Calculated properties

K₂PuCl₄F₂ (C2/m, no. 12)
functional: r2SCAN+rVV10
energy above hull: 40 meV/atom
cohesive energy: 4.09 eV/atom
density: 3.81 g/cm³
formation energy with spin-orbit coupling: -2.710 eV/atom

Rb₃Mn₂I₂Br₅ (I4/mmm, no. 139)
functional: r2SCAN+U+rVV10
energy above hull: 0.0 meV/atom
density: 4.17 g/cm³
formation energy with spin-orbit coupling: -1.547 eV/atom

Na₂CdZn₂O₄ (C2/m, no. 12)
functional: DFT-r2SCAN
energy above hull: 24 meV/atom
cohesive energy: 3.44 eV/atom
density: 4.88 g/cm³

NaPtF₅ (C2/c, no. 15)
functional: DFT-r2SCAN
energy above hull: 39 meV/atom
cohesive energy: 3.55 eV/atom
density: 5.16 g/cm³
formation energy with spin-orbit coupling: -1.981 eV/atom

C₁₆H₁₈ClNO (P1̄, no. 2)
functional: r2SCAN+rVV10
energy above hull: 181 meV/atom
cohesive energy: 4.84 eV/atom
density: 1.40 g/cm³

Cs₃WCl₂F₆ (C2/m, no. 12)
functional: r2SCAN+U
energy above hull: 52 meV/atom
density: 3.57 g/cm³

AuCr₃O₈ (C2/m, no. 12)
functional: r2SCAN+U
energy above hull: 60 meV/atom
density: 4.35 g/cm³
formation energy with spin-orbit coupling: -1.545 eV/atom

CuOsF₇ (Imma, no. 74)
functional: r2SCAN+U
energy above hull: 4 meV/atom
density: 4.71 g/cm³
formation energy with spin-orbit coupling: -1.961 eV/atom

santite (KB₅O₆(OH)₄·2H₂O)
functional: r2SCAN+rVV10
energy above hull: 6 meV/atom
cohesive energy: 5.19 eV/atom
density: 1.82 g/cm³
observed: density 1.74 g/cm³ (orthorhombic, single crystal, 298 K)

Ca₂Mg₃H₁₀ (C2/m, no. 12)
functional: DFT-r2SCAN
energy above hull: 41 meV/atom
cohesive energy: 2.56 eV/atom
density: 1.72 g/cm³

Sr2Ca2IrO6 (C2)
functional: DFT-r2SCAN
energy above hull: 21 meV/atom
cohesive energy: 5.47 eV/atom
density: 5.95 g/cm³
formation energy with spin-orbit coupling: -2.585 eV/atom

Ra₂AsBr (R3̄m, no. 166)
functional: r2SCAN+rVV10
energy above hull: 0.0 meV/atom
cohesive energy: 3.73 eV/atom
density: 6.05 g/cm³
formation energy with spin-orbit coupling: -1.756 eV/atom

K₂Mg(SeO₃)₂ (R3̄m, no. 166)
functional: DFT-r2SCAN
energy above hull: 0.0 meV/atom
cohesive energy: 4.04 eV/atom
density: 3.62 g/cm³

CsCoNpSe3 (Cmcm)
functional: r2SCAN+rVV10
energy above hull: 0.0 meV/atom
cohesive energy: 4.46 eV/atom
density: 6.34 g/cm³
formation energy with spin-orbit coupling: -1.311 eV/atom

SrPbSn₂Br₈ (P2/m, no. 10)
functional: r2SCAN+rVV10
energy above hull: 57 meV/atom
cohesive energy: 3.22 eV/atom
density: 4.56 g/cm³
formation energy with spin-orbit coupling: -1.199 eV/atom

weberite-type Ag₂CoGaF₇
functional: r2SCAN+U
energy above hull: 8 meV/atom
density: 5.47 g/cm³

Fe₃OF₇ (Cc, no. 9)
functional: r2SCAN+U
energy above hull: 149 meV/atom
density: 3.51 g/cm³

Cs2PO3F (Pnma)
functional: DFT-r2SCAN
energy above hull: 0.0 meV/atom
cohesive energy: 4.63 eV/atom
density: 4.12 g/cm³

AgAlCr4S8 (F-43m)
functional: DFT-r2SCAN
energy above hull: 0.0 meV/atom
cohesive energy: 4.17 eV/atom
density: 3.88 g/cm³

Fr₂PaI₆ (Fm3̄m, no. 225)
functional: r2SCAN+rVV10
energy above hull: 0.0 meV/atom
density: 5.63 g/cm³
formation energy with spin-orbit coupling: -1.487 eV/atom

RhVO₄ (Cmcm, no. 63)
functional: DFT-r2SCAN
energy above hull: 0.0 meV/atom
cohesive energy: 5.44 eV/atom
density: 5.02 g/cm³

Mn(CO₃)₂ (R3̄, no. 148)
functional: r2SCAN+U+rVV10
energy above hull: 59 meV/atom
density: 3.23 g/cm³

C₁₆H₁₈Br₂Sn (P2₁, no. 4)
functional: r2SCAN+rVV10
energy above hull: 138 meV/atom
cohesive energy: 4.73 eV/atom
density: 1.99 g/cm³
formation energy with spin-orbit coupling: -0.086 eV/atom

Ag2PbPuBr8 (P-1)
functional: r2SCAN+U
energy above hull: 29 meV/atom
density: 5.39 g/cm³

CsCe₂Cl₆ (P3̄1m, no. 162)
functional: r2SCAN+U
energy above hull: 47 meV/atom
density: 2.86 g/cm³

CsLiHgSe₂ (I4̄m2, no. 119)
functional: r2SCAN+rVV10
energy above hull: 0.0 meV/atom
cohesive energy: 2.77 eV/atom
density: 5.93 g/cm³
formation energy with spin-orbit coupling: -1.071 eV/atom

K₂ZnCl₄ (Pna2₁, no. 33)
functional: r2SCAN+rVV10
energy above hull: 8 meV/atom
cohesive energy: 3.21 eV/atom
density: 2.47 g/cm³

Na₄FeI₆F (F4̄3m, no. 216)
functional: r2SCAN+U+rVV10
energy above hull: 186 meV/atom
density: 3.22 g/cm³
formation energy with spin-orbit coupling: -1.157 eV/atom

BiCdO2F (P21/m)
functional: r2SCAN+rVV10
energy above hull: 46 meV/atom
cohesive energy: 3.78 eV/atom
density: 7.80 g/cm³
formation energy with spin-orbit coupling: -1.606 eV/atom

Ca₄AgGa (C2/c, no. 15)
functional: DFT-r2SCAN
energy above hull: 51 meV/atom
cohesive energy: 2.61 eV/atom
density: 2.94 g/cm³

AlRhNpO6 (P42nm)
functional: r2SCAN+U
energy above hull: 69 meV/atom
density: 7.69 g/cm³

BaAsS₂ (C2, no. 5)
functional: r2SCAN+rVV10
energy above hull: 70 meV/atom
cohesive energy: 4.18 eV/atom
density: 4.15 g/cm³